First-principles data

Within hybrid DFT (HSE06), niobium titanium phosphate (TiNb(PO4)3) (No. 161) is found to have a cell volume V (hexagonal axes) of 1415 Å³, a number of atoms in the cell of 102 and a volume per atom of 13.87 Å³. Tl2AgTiF6 (No. 225) was studied in DFT-PBE, where its conventional cell volume (Z = 4) equals 743.1 Å³. KUF6 (No. 148) was studied in DFT (r2SCAN), where its unit-cell volume (hexagonal axes, 24 atoms) equals 383.1 Å³ and its volume per atom equals 15.96 Å³. ilmenite-type lithium niobate was studied in MACE-MPA-0 (machine-learned potential), where its unit-cell volume (hexagonal axes) equals 352.5 Å³ and its number of formula units Z equals 6. VAlB3 (No. 164) was studied in DFT (r2SCAN), where its unit-cell volume (Z = 2) equals 95.70 Å³. CdZnBe2Te4 (No. 7) was studied in r²SCAN+rVV10, where its cell volume equals 424.0 Å³, its number of formula units Z equals 2 and its volume per atom equals 26.50 Å³. Within DFT-PBE, GeNi3Si4 (No. 146) is found to have a volume of the unit cell (hexagonal axes) of 313.8 Å³ and a number of atoms in the cell of 24. NbW3Te8 (Pmm2) was studied in rev-vdW-DF2, where its conventional cell volume equals 308.1 Å³, its number of atoms in the cell equals 12 and its volume per atom equals 25.68 Å³. CdSe (P42/mnm) was studied in SevenNet-0 (machine-learned potential), where its cell volume (Z = 4) equals 250.8 Å³ and its volume per atom equals 31.35 Å³. Within PET-MAD-S 1.6 (machine-learned potential), CdHgSeTe (No. 160) is found to have a unit cell volume (hexagonal axes) of 387.4 Å³, a number of formula units Z of 3 and a volume per atom of 32.28 Å³. Within DFT (r2SCAN), FeCo2Al4 (No. 139) is found to have a volume of the conventional unit cell (Z = 2) of 182.7 Å³. BaSrZr2O6 (No. 123) was studied in SevenNet-l3i5 (machine-learned potential), where its unit-cell volume equals 150.9 Å³ and its number of formula units Z equals 1. Hf5Se9Te (P3m1) was studied in rev-vdW-DF2, where its volume of the conventional unit cell equals 379.3 Å³ and its number of atoms in the cell equals 15. Within DFT-PBEsol, ZrTiPd2Cu2In2 (No. 115) is found to have a conventional cell volume of 128.8 Å³, a number of atoms in the cell of 8 and a volume per atom of 16.10 Å³. MoNb6N7 (No. 166) was studied in PET-OMat-S (machine-learned potential), where its unit cell volume (hexagonal axes) equals 459.2 Å³, its number of atoms in the cell equals 42 and its volume per atom equals 10.93 Å³. VW2 (No. 12) was studied in DFT-PBEsol, where its cell volume (Z = 4) equals 176.9 Å³.